Calculated properties

Task: estimate the r2SCAN+rVV10 result for C3H5N3O8 (space group Cmc21).
Answer: computed direct band gap 4.09 eV

Q: What does hybrid DFT (HSE06) give for C11H17ClO3Pd (space group P-1)?
A: The computed direct band gap is 3.61 eV and the computed electronic band gap E_g with SOC included is 3.61 eV.

Task: estimate the hybrid DFT (HSE06) result for CsSr(N3)3 (space group C2/c).
Answer: computed direct band gap 5.19 eV and computed electronic band gap E_g with SOC included 5.10 eV

Q: What does HSEsol give for Cd4TeS3 (space group Pmn21)?
A: The computed direct band gap is 1.84 eV, the computed electronic band gap E_g with SOC included is 1.74 eV, the mass density is 5.23 g cm⁻³ and the energy relative to competing phases is 18 meV per atom.